DFT results

r2SCAN+rVV10 gives AlInSSe$_2$ in No. 169 a unit-cell volume of 765.9 Å³ and a number of atoms in the cell of 30.

PBEsol gives Ru$_3$Ta in No. 221 a conventional cell volume (4 atoms) of 57.26 Å³.

r²SCAN gives C$_3$CoN$_2$PSr$_3$ in No. 6 a volume of the unit cell of 384.4 Å³ and a number of atoms in the cell of 20.

r²SCAN predicts that Mg2HgSe3 in P3m1 has a cell volume (Z = 1) of 164.1 Å³.

r²SCAN predicts that FeSe$_4$V$_2$ in No. 12 has a unit-cell volume (Z = 2) of 270.5 Å³.

r2SCAN+rVV10 gives GaIrS3 in Cmc21 a unit cell volume of 372.6 Å³, a number of formula units Z of 4 and a volume per atom of 18.63 Å³.

PBEsol predicts that GeHfN$_8$Si$_4$ in No. 6 has a cell volume of 164.5 Å³ and a number of atoms in the cell of 14.

GFN1-xTB (tight binding) predicts that SnGe5C2 in P3m1 has a unit cell volume of 135.1 Å³ and a number of atoms in the cell of 8.